Computed values

formula; space group; theory; result
orthorhombic yttrium sesquiselenide; Immm; DFT (r2SCAN); "unit-cell volume 293.8 Å³; number of formula units Z 2; volume per atom 29.38 Å³"
hexagonal NaKSeS; P63mc; r²SCAN+rVV10; "unit cell volume 223.2 Å³; number of formula units Z 2"